First-principles data

According to DFT (r2SCAN), S in place of N at the interface of TiN(111) on GaN(10-10) (0.76×10¹⁴ per cm²) (remark: an idealized interface; this method failed its lab check on Si and Ge) has an electron Schottky barrier height shift, doped minus undoped of -0.18 eV.